First-principles data

- Sr₂AgAuBi₂ in Cm, #8: r²SCAN average distance between Au and its 3 nearest neighbours 2.832 Å, average distance between Ag and its 3 nearest neighbours 2.820 Å